ZnBeTe2 (Pmc21) | r2SCAN and r2SCAN+rVV10 | largest component of the Pockels tensor: 2.22 pm/V | largest product of the cubed refractive index and the Pockels coefficient: 44.9 pm/V | highest n³r normalized by the relative permittivity in the field direction: 4.76 pm/V
cubic AgBC₄N₄ (silver tetracyanoborate) (P-43m, No. 215) | r²SCAN | largest component of the Pockels tensor: 0.41 pm/V | largest product of the cubed refractive index and the Pockels coefficient: 1.57 pm/V | highest n³r normalized by the relative permittivity in the field direction: 0.50 pm/V | index of refraction (n): 1.561
cubic Hf₃GeO₈ (P-43m, No. 215) | r²SCAN | largest component of the Pockels tensor: 1.74 pm/V | largest product of the cubed refractive index and the Pockels coefficient: 17.1 pm/V | highest n³r normalized by the relative permittivity in the field direction: 0.87 pm/V | index of refraction (n): 2.14
CaHfO3 (P4mm) | r²SCAN | largest component of the Pockels tensor: 17.0 pm/V | largest product of the cubed refractive index and the Pockels coefficient: 129 pm/V | highest n³r normalized by the relative permittivity in the field direction: 3.91 pm/V
monoclinic Mg₂Si₅N₈ (Cc, No. 9) | r²SCAN | largest component of the Pockels tensor: 0.45 pm/V | largest product of the cubed refractive index and the Pockels coefficient: 3.51 pm/V | highest n³r normalized by the relative permittivity in the field direction: 0.30 pm/V
orthorhombic Ba₂BiVO₆ (Cmc2₁, No. 36) | r²SCAN | largest component of the Pockels tensor: 2.17 pm/V | largest product of the cubed refractive index and the Pockels coefficient: 14.2 pm/V | highest n³r normalized by the relative permittivity in the field direction: 1.17 pm/V